Simulation summary

We ran the relaxation of a second structure type (r2SCAN) on the Li-Sc-Sn compound LiScSn in P4/nmm, tetragonal and found that its calculated E$_g$^KS(half-Heusler) − E$_g$^KS(initial phase) is 0.87 eV and its [V(half-Heusler) − V(initial)]/V(initial) is 17.7 %.